According to r2SCAN, Au6CaZn6 [P6/mmm] has a reflectance (450 nm) of 70 %, a reflectance (550 nm) of 73 %, a reflectance (633 nm) of 77 % and a reflectance (650 nm) of 77 %.

At the r2SCAN+rVV10 with HSE06 band edges level, F-43m BeS(100) on Fm-3m CaO(100) shows a valence offset (film less substrate) of 1.62 eV and a conduction offset (film less substrate) of 0.386 eV.

According to r2SCAN+rVV10, Cs3NpSe9U2 [P-3m1] has a net magnetic moment of 0.28 μB/atom.

At the r2SCAN level, Al5CuLa [P4/mmm] shows an electrons per atom (filled shells, Al 3p) of 2.0 and a band centre from the Fermi level (filled shells, Al 3p) of -3.40 eV.

According to r2SCAN, Ag2CoLa5 [Pbam] has a resistivity times mean free path along worst axis of 36.0 ×10⁻¹⁶ Ω m² and a spin polarisation of current of 5 %.

According to r2SCAN, BeF4H4LiN [Pna2_1] has an energy above hull of 0.0 meV/atom, a cohesive energy of 4.16 eV/atom and a density of 1.84 g/cm³.

According to r2SCAN, Zr3Pt3Zn2Al [Amm2] has a mean Bader charge (Zr) of 1.75 e, a mean Bader charge (Pt) of -2.33 e, a mean Bader charge (Zn) of 0.00 e and a mean Bader charge (Al) of 1.72 e.

According to r2SCAN+rVV10, Ca2Se3Sn [P-3m1] (at 300 K) has a frequency below which heat is carried (50%) of 54 cm-1 and a frequency below which heat is carried (90%) of 140 cm-1.

According to r2SCAN+rVV10, RhRuTe6 [P-1] has a resistivity times mean free path along worst axis of 39.7 ×10⁻¹⁶ Ω m².

At the r2SCAN level, ZrRhPtIn [I-4m2] shows a states at the Fermi level per eV per atom of its element (Zr 4d) of 0.19, a states at the Fermi level per eV per atom of its element (Rh 4d) of 0.20, a states at the Fermi level per eV per atom of its element (Pt 5d) of 0.11, a states at the Fermi level per eV per atom of its element (In 5s) of 0.004 and a states at the Fermi level per eV per atom of its element (In 5p) of 0.13.

At the r2SCAN level, recoil-free γ-ray resonance absorption by tin-119 in GaPd4Sn2 [P1] shows a mean isomer shift against CaSnO3 or SnO2 of 1.83 mm/s.

At the r2SCAN level, F10ORb2Sb2 [P2_1/c] shows an energy above hull of 0.0 meV/atom, a cohesive energy of 3.91 eV/atom, a density of 4.09 g/cm³ and a formation energy with spin-orbit coupling of -2.691 eV/atom.